Calculated properties

r2SCAN meta-GGA run on cesium ruthenium iridium arsenide (CsRuIrAs₂) (space group I4̄m2, tetragonal) finished: energy above the hull (EAH) = 0.0 meV per atom, cohesion energy = 4.55 eV/atom, Fermi-level density of states = 0.22 per eV per atom, unenhanced Sommerfeld coefficient γ = 2.60 mJ/(mol K²), ρ_calc = 7.86 g/cc, ΔEf with SOC = -0.574 eV/atom